We ran r²SCAN+D3(BJ) on magnesium metagermanate [P4mm] and found that its cell volume V (5 atoms) is 55.38 Å³.

We ran r²SCAN+rVV10 on W2TiSe4Te2 [P3m1] and found that its cell volume V is 208.8 Å³ and its number of formula units Z is 1.

When Y15MnO16(O2)8 [Cm] is calculated with r²SCAN, the cell volume V (Z = 2) is 1217 Å³.

When PtIr2O6 [P2/m] is calculated with r²SCAN, the cell volume V (Z = 2) is 192.1 Å³.

We ran r²SCAN on NaCo4Se4 [Pmm2] and found that its cell volume V (9 atoms) is 200.8 Å³.

When Cd4Zn2S3Te3 [Cm] is calculated with HSE06, the cell volume V is 671.1 Å³, the number of atoms in the cell is 24 and the volume per atom is 27.96 Å³.

We ran r²SCAN on SmMn4Al8 [I4/mmm] and found that its cell volume V (26 atoms) is 407.7 Å³.

When NaLiAu2F8 [C2/m] is calculated with SevenNet-0 (machine-learned potential), the cell volume V is 362.6 Å³ and the number of formula units Z is 2.

We ran PBEsol on CuHg2AlS4 [I-4] and found that its cell volume V (16 atoms) is 342.7 Å³.

When cubic double perovskite cesium silver indium bromide is calculated with PBE+D3, the cell volume V (Z = 4) is 1379 Å³ and the volume per atom is 34.47 Å³.

We ran PET-MAD-S 1.6 (machine-learned potential) on ScYAlN3 [P3m1] and found that its cell volume V (Z = 1) is 68.19 Å³ and its volume per atom is 11.36 Å³.

When Fe7CuAl14 [P4/mmm] is calculated with r²SCAN, the cell volume V is 276.8 Å³, the number of formula units Z is 1 and the volume per atom is 12.58 Å³.

When Cu2GeSSe2 [Cmc21] is calculated with r²SCAN+rVV10, the cell volume V (Z = 4) is 482.7 Å³ and the volume per atom is 20.11 Å³.

We ran r²SCAN+D3(BJ) on ZrP2O6F2 [P-3m1] and found that its cell volume V is 147.2 Å³ and its number of atoms in the cell is 11.

When HfSnS4 [C2/m] is calculated with r²SCAN+D3(BJ), the cell volume V (12 atoms) is 277.2 Å³.

When BaLaPd4GeSi3 [P4/mbm] is calculated with r²SCAN, the cell volume V is 796.4 Å³, the number of atoms in the cell is 40 and the volume per atom is 19.91 Å³.

We ran mBEEF on Ca2PtH4 [I4/mmm] and found that its cell volume V is 177.7 Å³, its number of atoms in the cell is 14 and its volume per atom is 12.69 Å³.

We ran PBEsol on GaBr2I [P63/mmc] (remark: doubtful: it relaxed to a cell whose proportions differ from the given one's by over 8%) and found that its cell volume V (8 atoms) is 306.8 Å³ and its volume per atom is 38.35 Å³.

We ran vdW-DF-cx on AuAg9InSn [Pm] and found that its cell volume V is 215.5 Å³ and its number of formula units Z is 1.

When RbPb(CO3)2 [C2/c] is calculated with r²SCAN, the cell volume V is 605.2 Å³, the number of formula units Z is 4 and the volume per atom is 15.13 Å³.

We ran r²SCAN on Ca6Ag2N [P21/c] and found that its cell volume V is 508.5 Å³, its number of atoms in the cell is 18 and its volume per atom is 28.25 Å³.

When LaAgPdIn [R3m] is calculated with PET-OMat-S (machine-learned potential), the cell volume V (hexagonal axes, Z = 3) is 288.2 Å³ and the volume per atom is 24.02 Å³.

We ran r²SCAN on CdHgSeTe [R3m] and found that its cell volume V (hexagonal axes) is 387.7 Å³, its number of formula units Z is 3 and its volume per atom is 32.30 Å³.

We ran r²SCAN on Pb3SnSe4 [Cmmm] and found that its cell volume V (Z = 2) is 463.2 Å³.